formula & symmetry & functional & ratio of the lowest phonon gap's upper edge to its lower (1 if there is no gap) by r2SCAN+U & zero-point energy by r2SCAN+U [meV per atom] & vibrational entropy at 298 K by r2SCAN+U [J/(mol K)] & harmonic heat capacity at 298 K by r2SCAN+U [J/(mol K)] \\
\hline
TiF2 & Fm-3m & harmonic phonons (r2SCAN+U, with PBEsol's Born charges) & 1 & 53.7 & 60.6 & 63.3 \\
trirutile Cr$_2$WO$_6$ & - & harmonic phonons (r2SCAN+U, with PBEsol+U's Born charges) & 1.07 & 77.3 & 136.8 & 160.2 \\
nickel trifluoride (NiF3) & #148 & harmonic phonons (r2SCAN+U, with PBEsol+U's Born charges) & 1.22 & 62.5 & 78.0 & 78.8 \\
silver metavanadate (AgVO3) & #148 & r2SCAN+U, harmonic & 1.03 & 63.3 & 114.5 & 96.5 \\